First-principles data

Q: What does GW (G0W0 from r2SCAN) give for monoclinic ordered Hf<sub>0.2</sub>Ti<sub>0.8</sub>S<sub>2</sub> (space group No. 12) (+1.6% (001) biaxial strain, out-of-plane dimension fixed)?
A: The computed bandgap is 1.15 eV.

Q: What does HSE06 give for monoclinic Cu<sub>3</sub>Ga<sub>3</sub>Te<sub>4</sub>Se<sub>2</sub> (space group No. 5)?
A: The computed bandgap is 1.31 eV.

Task: estimate the PBEsol result for monoclinic Nb<sub>2</sub>MoO<sub>8</sub> (space group No. 12).
Answer: computed bandgap 0.00 eV

Task: estimate the HSE06 result for triclinic C<sub>20</sub>H<sub>10</sub>CoN<sub>12</sub> (space group No. 2).
Answer: computed bandgap 3.54 eV